Calculated properties

Calculations on wurtzite zinc telluride [P6$_{3}$mc, hexagonal] with Stillinger-Weber (force field) yield a cell volume (4 atoms) of 113.5 Å³ and a volume per atom of 28.39 Å³.

With r²SCAN, we obtain for La2YbTh2 [R-3m] a cell volume (hexagonal axes) of 524.1 Å³ and a number of atoms in the cell of 15.